Calculated properties

Within DFT-r2SCAN, NaTl2Rh3O8 (space group R3m) is found to have a volume of the unit cell (hexagonal axes) of 554.8 Å³, a number of formula units Z of 3 and a volume per atom of 13.21 Å³.
Within r²SCAN+rVV10, Li2B3O4F3 (space group P212121) is found to have a volume of the unit cell of 505.4 Å³ and a number of formula units Z of 4.
Within HISS, yttrium niobate (space group C2/m) is found to have a volume of the unit cell (24 atoms) of 360.8 Å³.
Within DFT-PBEsol, TiPt2Zn2 (space group C2/m) is found to have a volume of the unit cell of 143.9 Å³ and a number of atoms in the cell of 10.
Within DFT-r2SCAN, cobalt digermanide (space group C2/m) is found to have a volume of the unit cell of 171.2 Å³ and a number of formula units Z of 4.
Suzuki phase Na6CdCl8 was studied in DFT-PBE, where its volume of the unit cell equals 1484 Å³, its number of formula units Z equals 4 and its volume per atom equals 24.74 Å³.
Within r²SCAN+rVV10, WTe2Br (space group Pmmn) is found to have a volume of the unit cell of 418.9 Å³, a number of formula units Z of 4 and a volume per atom of 26.18 Å³.
Within DFT-PBEsol, rutile ruthenium(IV) oxide is found to have a volume of the unit cell of 61.45 Å³ and a number of atoms in the cell of 6.